Calculated properties

Cs2Sr2NpS6 in C2/m / r2SCAN+rVV10 / heat of formation: -1.78 eV/atom
InP5 in Pmc2_1, no. 26, electron transport / r2SCAN+SOC (remark: The undoped crystal's own electrons and holes change the coefficient by 10 μV/K or more up to 10¹⁸ per cm³ at 600 K and up to 10¹⁹ at 900 K, and the second set's often at heavier doping and lower temperature too. Those values hang on the gap, and on giving electrons and holes the same relaxation time. r2SCAN usually makes a gap too narrow. HSE06 gives these bands a gap of 0.90 eV) / Seebeck coefficient (1e+18 cm⁻³ doping, 600 K): -541 uV/K / Seebeck coefficient (1e+19 cm⁻³ doping, 600 K): -380 uV/K / Seebeck coefficient (1e+20 cm⁻³ doping, 600 K): -204 uV/K / Seebeck coefficient (1e+21 cm⁻³ doping, 600 K): -100 uV/K
BaGeSc in P4/nmm, no. 129 / r²SCAN / atomic volume: 29.7 Å³ per atom
Au(111) on MoO2(010) (tugarinovite structure) / r2SCAN+rVV10 / work of separation (WoS): 0.57 J/m^2 / work of adhesion Wad (at most 2γ_metal): 0.57 J/m^2 / contact angle: 122 ° / interfacial distance: 2.35 Å
Ba2Fe8Ni3O22Sb2 in C2/m, no. 12 / r2SCAN+U shifted to the HSE06 gap / long-wavelength refractive index: 2.15 / high-frequency relative permittivity: 4.64 / refractive index n (λ = 589 nm): 2.28 / birefringence Δn at long wavelengths: 0.069 / Δn(589 nm): 0.072 / threshold energy for direct absorption of 1 per micrometer: 2.78 eV
Ca2Fe4O12SbY in P-1, no. 2 / r2SCAN+U / energy above the hull (EAH): 0.0 meV/atom / mass per unit volume: 4.78 g/cm³ / spin-orbit-corrected formation energy per atom: -2.381 eV/atom
Ca4O6Pt in R-3c, no. 167, (10-11)-oriented surface, terminated by O over 2 Ca, from the bulk band edges / r²SCAN / surface ionization potential: 3.65 eV
NiPZr4 in P4/mcc, no. 124 / r²SCAN (remark: metallic, and in good metals electrons carry most of the heat) / electronic thermal conductivity κe at 300 K estimated using the Wiedemann-Franz law: 8.2 W/m-K / ratio of bulk to shear moduli (K/G): 2.53 / speed of sound (longitudinal): 5.44 km/s / transverse sound velocity: 2.77 km/s / average elastic wave velocity vm: 3.10 km/s / Debye temp.: 349 K / κ_min: 0.87 W/m-K
O7RuSr3Ti in I4mm, no. 107 / r²SCAN / transport spin polarization Pt: -100 %
Al5Bi3O12 in Ia-3d, no. 230, missing O atom (v_O) / HSE06 (remark: further charges may be stable) / (0/+2) charge transition level above the VBM: 2.55 eV / (0/+2) charge transition level below the CBM: 1.81 eV / (-2/0) charge transition level above the VBM: 3.23 eV / (-2/0) charge transition level below the CBM: 1.13 eV
Al2O3 in P63/mmc, at 12 GPa / HSE06 / calculated direct band gap: 6.651 eV; vs experiment: Al2O3 (sapphire, R-3c) at ambient pressure: band gap 9.0 eV
CaCu2EuSb2 in P-3m1, no. 164 / r²SCAN / bulk resistivity times mean free path along the axis where the product is largest: 393 ×10⁻¹⁶ Ω m² / transport spin polarization Pt: 74 %
C18H18SiSn in P-1, no. 2 / r2SCAN+rVV10 / electron DOS effective mass: 4.1 m_e / effective DOS Nc (T = 300 K): 2.1e+20 per cm³ / gap to the next-higher conduction band: 0.00 eV / mh*: 10 m_e / density-of-states mass md* for holes: 11 m_e / effective DOS Nv (T = 300 K): 9.3e+20 per cm³
AuCaSbSr in F-43m, no. 216 / r2SCAN+rVV10 / bandgap pressure coefficient αP: -29.2 meV/GPa / calculated bandgap volume deformation potential αV: 1.37 eV / inverse volume compressibility: 46.8 GPa
AuMgSr2 in Amm2, no. 38 / r²SCAN / real dielectric function ε1(633 nm): -9.2 / imaginary relative permittivity (2nk) at 633 nm: 6.4
La4IrSb in P21/m / r²SCAN / dNN(La–Ir): 2.85 Å / dNN(La–Sb): 3.33 Å
(H3O)6Sn2SbCl18·24H2O in P-1, no. 2 / HSE06 / calculated band gap with SOC: 1.01 eV
CuBeGaSe3 in C2221, (310) surface, slab: large / the study of adsorption in HSE06 (starting from r2SCAN's structures) (remark: at this coverage) / E_ads(H) from HSE06: 0.71 eV
Mg4Ag3Ga in P4/mmm / rev-vdW-DF2 / density of states within about 0.2 eV of the Fermi energy: 0.252 states/eV per atom
AlO6TaZr in P4_2nm, no. 102 / LDA / mh* (harmonic average over directions): 1.870 m_e
Ta2V3C4 in C2/m / r²SCAN / atomic volume: 10.6 Å³ per atom
C7H7LaN2O8 in P-1, no. 2, (0 1 -1)-oriented surface, terminated by O over H (out of HN), CH, O (out of HO), half a layer of C, CO, H (out of HO), N (out of HN), N and C, from the bulk band edges / HSE06 / CBM depth below vacuum: 4.18 eV
wurtzite zinc selenide in P6_3mc, no. 186 / r²SCAN / strongest infrared line wavenumber: 206 cm-1 / intensity of the strongest IR band: 216 km/mol / total infrared absorption intensity: 336 km/mol / maximum polar-mode LO frequency ωLO: 249 cm-1; vs experiment: zone-centre LO phonon 256 cm⁻¹ (wurtzite, 4 K)
SeSnY2 in R-3m, no. 166 / PET-OMat-S (machine-learned potential) / Hill-averaged shear modulus GH: 27.03 GPa / polycrystalline Young's modulus (Hill): 70.29 GPa / C11: 85.71 GPa / C12: 44.06 GPa / C13: 43.06 GPa / C33: 96.05 GPa